Calculated properties

MoTiCl6 [P312, trigonal], double counting: following, kelvin: 600 / PBEsol+DMFT at 600 K, paramagnetic / gap of the paramagnet by DMFT 0.8 eV / paramagnet's largest lasting local moment along one axis by DMFT 2.8 μB / largest instantaneous local moment along one axis by DMFT 3.00 μB